Calculated properties

CdSe(110) (F$\bar{4}$3m) on CuI(110) (F$\bar{4}$3m) by r²SCAN+rVV10 with dielectric-dependent hybrid r²SCAN band edges (remark: not checked against measurements) -> E$_{v}$(film) - E$_{v}$(substrate) -0.72 eV, E$_{c}$(film) - E$_{c}$(substrate) -1.90 eV
BaTiO$_{3}$(010) (Amm2) on MoO$_{3}$(100) (Pnma) by r²SCAN+rVV10 with HSE06 band edges -> E$_{v}$(film) - E$_{v}$(substrate) 2.07 eV, E$_{c}$(film) - E$_{c}$(substrate) 2.38 eV
P-3m1 HfS2(0001) on Pnma Sr2Ge(001) by r²SCAN+rVV10 with HSE06 band edges -> E$_{v}$(film) - E$_{v}$(substrate) -1.48 eV, E$_{c}$(film) - E$_{c}$(substrate) -0.413 eV
YNiSb(110) (F$\bar{4}$3m) on GaAs(110) (F$\bar{4}$3m) by r²SCAN+rVV10 with HSE06 band edges -> E$_{v}$(film) - E$_{v}$(substrate) 0.27 eV, E$_{c}$(film) - E$_{c}$(substrate) -0.63 eV
HfS$_{2}$(0001) (P$\bar{3}$m1) on KAs(010) (P2$_{1}$2$_{1}$2$_{1}$) by r²SCAN+rVV10 with HSE06 band edges -> E$_{v}$(film) - E$_{v}$(substrate) -1.37 eV, E$_{c}$(film) - E$_{c}$(substrate) -0.87 eV
Ca$_{3}$Ti$_{2}$O$_{7}$(110) (Cmc2$_{1}$) on ZnO(10$\bar{1}$0) (P6$_{3}$mc), coincidence cell 2 by r²SCAN+rVV10 with HSE06 band edges -> E$_{v}$(film) - E$_{v}$(substrate) -0.880 eV, E$_{c}$(film) - E$_{c}$(substrate) 0.631 eV
LiC(011) (Immm) on InSe(0001) (P6$_{3}$/mmc) by r²SCAN+rVV10 with HSE06 band edges -> E$_{v}$(film) - E$_{v}$(substrate) -0.417 eV, E$_{c}$(film) - E$_{c}$(substrate) 3.10 eV
K$_{2}$S$_{3}$(010) (Cmc2$_{1}$) on CaO$_{2}$(001) (I4/mmm) by r²SCAN+rVV10 with HSE06 band edges -> E$_{v}$(film) - E$_{v}$(substrate) 1.83 eV
CuInS$_{2}$(103) (I$\bar{4}$2d) on CuAlS$_{2}$(103) (I$\bar{4}$2d) by r²SCAN+rVV10 with dielectric-dependent hybrid r²SCAN band edges (remark: not checked against measurements) -> E$_{v}$(film) - E$_{v}$(substrate) 0.53 eV, E$_{c}$(film) - E$_{c}$(substrate) -1.75 eV
CuGaO$_{2}$(01$\bar{1}$2) (R$\bar{3}$m) on MgAl$_{2}$O$_{4}$(100) (Fd$\bar{3}$m) by r²SCAN+rVV10 with HSE06 band edges -> E$_{v}$(film) - E$_{v}$(substrate) 2.31 eV, E$_{c}$(film) - E$_{c}$(substrate) -2.52 eV
HfO$_{2}$(100) (P4$_{2}$/nmc) on Mg$_{3}$BN$_{3}$(10$\bar{1}$0) (P6$_{3}$/mmc) by r²SCAN+rVV10 with HSE06 band edges -> E$_{v}$(film) - E$_{v}$(substrate) -2.11 eV, E$_{c}$(film) - E$_{c}$(substrate) 1.61 eV
ZnSb(001) (Pbca) on MgO(100) (Fm$\bar{3}$m) by r²SCAN+rVV10 with HSE06 band edges -> E$_{v}$(film) - E$_{v}$(substrate) 1.96 eV, E$_{c}$(film) - E$_{c}$(substrate) -4.07 eV
KNdTe$_{2}$(10$\bar{1}$4) (R$\bar{3}$m) on 4H SiC(10$\bar{1}$0) by r²SCAN+rVV10 with HSE06 band edges (remark: 4f levels left out) -> E$_{v}$(film) - E$_{v}$(substrate) 1.19 eV, E$_{c}$(film) - E$_{c}$(substrate) -0.36 eV
TiO$_{2}$(100) (P4$_{2}$/mnm) on Al$_{2}$O$_{3}$(100) (C2/m) by r²SCAN+rVV10 with HSE06 band edges -> E$_{v}$(film) - E$_{v}$(substrate) 0.03 eV, E$_{c}$(film) - E$_{c}$(substrate) -3.23 eV
R3c Ag3AsS3(11-20) on P21/c GeS2(001) by r²SCAN+rVV10 with HSE06 band edges -> E$_{v}$(film) - E$_{v}$(substrate) 2.29 eV, E$_{c}$(film) - E$_{c}$(substrate) 0.61 eV
CsAuCl$_{3}$(001) (I4/mmm) on Cu$_{2}$WS$_{4}$(001) (I$\bar{4}$2m) by r²SCAN+rVV10 with HSE06 band edges -> E$_{v}$(film) - E$_{v}$(substrate) 0.913 eV, E$_{c}$(film) - E$_{c}$(substrate) -0.549 eV